intermetallic VPdAl₂ [P4/mmm]
functional: r²SCAN
mean Bader charge on vanadium atoms: 0.25 e
mean Bader charge on palladium atoms: -1.74 e
mean Bader charge on aluminum atoms: 0.74 e